Calculated properties

* TaRu(101) grown on K2PtS2(011): r2SCAN+rVV10 minimum interfacial distance 2.58 angstrom, interface dipole (ID) 2.97 eV
* Sr4P2O(001) grown on Si(111), coincidence cell 2: r2SCAN+rVV10 minimum interfacial distance 2.35 angstrom
* Ir(111) grown on AgAlSe2(101): r2SCAN+rVV10 minimum interfacial distance 2.36 angstrom, interface dipole (ID) 0.732 eV
* NbP(001) grown on Pt2Si(101): r2SCAN+rVV10 minimum interfacial distance 2.71 angstrom
* trigonal GeO2(10-10) grown on cubic ZnS(110): r2SCAN+rVV10 minimum interfacial distance 1.88 angstrom
* Pd3Sn(100) grown on Cu3NbS4(100): r2SCAN+rVV10 minimum interfacial distance 2.36 angstrom, interface dipole (ID) -0.0401 eV
* I4/mmm TiAl3(112) on R-3m Sb2Te2Se(0001): r2SCAN+rVV10 minimum interfacial distance 2.77 angstrom, interface dipole (ID) 0.0382 eV
* P63/mmc Hf(10-10) on P-3m1 La2O2S(01-11): r2SCAN+rVV10 minimum interfacial distance 2.08 angstrom, interface dipole (ID) 1.97 eV
* Nb3Se4(10-10) grown on ferroelectric orthorhombic ZrO2(100): r2SCAN+rVV10 minimum interfacial distance 2.10 angstrom, interface dipole (ID) -0.18 eV
* Nb2AlC(0001) grown on Cu2ZnGeSe4(101): r2SCAN+rVV10 minimum interfacial distance 2.51 angstrom, interface dipole (ID) -0.0346 eV
* Pm(0001) grown on RuAs2(001): r2SCAN+rVV10 minimum interfacial distance 2.76 angstrom, interface dipole (ID) -1.42 eV
* Na(110) grown on AgInSe2(110): r2SCAN+rVV10 minimum interfacial distance 2.84 angstrom, interface dipole (ID) -1.60 eV
* ZrS(001) grown on V2O5(001): r2SCAN+rVV10 minimum interfacial distance 2.02 angstrom, interface dipole (ID) -3.91 eV
* cubic La(110) grown on Sr2PdO3(001): r2SCAN+rVV10 minimum interfacial distance 2.23 angstrom, interface dipole (ID) 0.69 eV
* Al(111) grown on rhombohedral MoS2(0001): r2SCAN+rVV10 minimum interfacial distance 2.80 angstrom, interface dipole (ID) -0.670 eV
* Zr3Te(110) grown on YScO3(001): r2SCAN+rVV10 minimum interfacial distance 2.03 angstrom, interface dipole (ID) 1.27 eV
* Fm-3m Pt(111) on Fm-3m HfO2(111): r2SCAN+rVV10 minimum interfacial distance 2.17 angstrom, interface dipole (ID) 0.516 eV
* Ti4O5(001) grown on InGaSb2(100) [zincblende (110)]: r2SCAN+rVV10 minimum interfacial distance 2.62 angstrom, interface dipole (ID) -2.42 eV
* ScSb(100) grown on BaSnO3(100), coincidence cell 2: r2SCAN+rVV10 minimum interfacial distance 1.91 angstrom, interface dipole (ID) 0.376 eV
* P42/mnm TaO2(110) on Fm-3m PbF2(111): r2SCAN+rVV10 minimum interfacial distance 2.02 angstrom, interface dipole (ID) 0.720 eV
* NbAs(001) grown on YB6(111): r2SCAN+rVV10 minimum interfacial distance 2.20 angstrom
* ZrRu(100) grown on Cu2MgSiSe4(010): r2SCAN+rVV10 minimum interfacial distance 2.68 angstrom, interface dipole (ID) -0.398 eV
* Fm-3m ScSb(100) on C2/c Bi2Se3O10(110), fit 2: r2SCAN+rVV10 minimum interfacial distance 1.98 angstrom, interface dipole (ID) 0.281 eV
* CuS2(100) grown on LiH(100): r2SCAN+rVV10 minimum interfacial distance 2.62 angstrom, interface dipole (ID) 0.494 eV